C3Ti2V2 (space group C2/m) was studied in phonons alone in r²SCAN, at 300 K, where its electron mean free path λ at room temperature (r2SCAN) equals 9.0 nm.
Within DFT-HSE06, MnPtSe2S2 (space group P21/m) (2 + 2 superlattice) is found to have a theoretical band gap of 0.0 eV.
Within DFT-PBEsol, β-BaHfO8P2 is found to have an average volume per atom of 15 A^3/atom.
Within DFT-r2SCAN, CGeNbV (space group P-3m1) is found to have a width of the hyperbolic region of 0.00 eV and an average imaginary part of the interband relative permittivity (800–2500 nm) of 43.
Sb2I2F11 (space group C2) was studied in r²SCAN+rVV10, where its Vzz(Sb) equals 18.4 ×10²¹ V/m², its asymmetry parameter η of the Sb EFG tensor equals 0.05, its magnitude of e²qQ/h at the Sb site equals 242 MHz, its highest pure quadrupole resonance frequency of antimony equals 72.5 MHz, its Vzz(I) equals 111 ×10²¹ V/m² and its asymmetry parameter η of the I EFG tensor equals 0.95.
AlGaLu2N4 (space group C2/m) was studied in PET-MAD-S 1.6 (machine-learned potential), where its lowest optical phonon frequency at Γ (imaginary shown as negative) equals 109.9 1/cm.
Within r²SCAN+rVV10 shifted to the HSE06 gap, CaMn2Sb2 (space group P-3m1) is found to have a no(589 nm) of 3.76 and a real part of the refractive index for E ∥ c at 589 nm of 4.10.
The (10-1) surface of KPrSiS4 (space group P21) (ending in Pr over S) was studied in r²SCAN+rVV10, where its change in distance of the outermost Pr atoms from the slab midplane on relaxation equals -0.35 Å.
Within DFT-HSE06, Li2PuS4Tl2 (space group C2/m) is found to have a theoretical band gap of 1.2 eV.
Within r²SCAN+rVV10 with HSE06 band edges, S_i in ordered SrSe0.25S0.75 (space group C2/m) (under the most favorable growth conditions for the defect) is found to have an E_f(q = +2, EF = E_VBM) of 1.39 eV, an E_f(q = +1, EF = E_VBM) of 1.24 eV, an E_f(q = 0, EF = E_VBM) of 1.68 eV, an E_f(q = -1, EF = E_VBM) of 5.07 eV and an E_f(q = -2, EF = E_VBM) of 7.76 eV.
ClH12N7P2 (space group P-1) was studied in r²SCAN+rVV10, where its electron effective mass in a direction tilted 18 degrees from the a axis equals 0.48 m₀, its electron effective mass at 11° from [1−11] equals 0.49 m₀ and its electron effective mass at 15° from [011] equals 0.53 m₀.
ordered K0.5Li1.5O (space group P2_1/c) was studied in DFT-r2SCAN, where its closest Li–O contact distance equals 1.83 Å and its closest K–Li contact distance equals 2.63 Å.